| Compound | Symmetry | Functional | Remark | Result |
|---|---|---|---|---|
| Ca4Ag3F12 | Im-3 | DFT (r2SCAN) | - | Curie transition temperature 1.8 K; mean-field ordering temperature 2.0 K; Curie-Weiss temperature θCW 2.0 K; energy span of the magnon dispersion 5.1 meV |
| LaYInGa | P4mm | DFT (r2SCAN) | - | elastic tensor component C11 76.3 GPa; elastic tensor component C12 49.3 GPa; elastic tensor component C13 50.3 GPa; elastic tensor component C33 78.8 GPa; elastic tensor component C44 43.7 GPa; elastic tensor component C66 47.7 GPa |
| HfWSi | Pnma | DFT (r2SCAN) | - | B0 211 GPa |
| Ta16Al9.7Nb5.6O68.7 glass | - | r²SCAN+rVV10 | a learned potential made the glass | harmonic heat capacity at 500 K 0.451 J/g·K; harmonic heat capacity at 600 K 0.470 J/g·K |